BaAl2TiO6 (P1, No. 1) by r2SCAN+U -> total spin moment 0.00 μB/formula unit
TiO3 (R-3m, No. 166) by r2SCAN+SOC (remark: another spin order may be lower) -> total spin moment 2.0 μB/formula unit
MnAgAl2 (P4/mmm, No. 123) by DFT (r2SCAN) -> total spin moment 0.00 μB/formula unit
PbV2O6 (C2/c, No. 15) by r2SCAN+rVV10 -> total spin moment 0.00 μB/formula unit